Calculated properties

Fe1 O1 in #15 by r²SCAN+U => largest altermagnetic splitting between spin-up and spin-down bands 0.24 eV, avg. altermagnetic splitting ΔE_avg 0.037 eV, altermagnetic (AM) stabilisation energy ΔE = min(E_non-AM) − min(EAM) 4.8 meV per magnetic atom